Formula; Space group; Functional; In-site Vzz [×10²¹ V/m²]; Electric field gradient asymmetry η at the indium nucleus; abs(CQ) for In [MHz]; Highest NQR transition frequency for In [MHz]; Al-site Vzz [×10²¹ V/m²]; Electric field gradient asymmetry η at the aluminum nucleus
tetragonal Sc9In2Al; #123; r2SCAN; 0.64; 0.00; 11.9; 1.98; -0.26; 0.00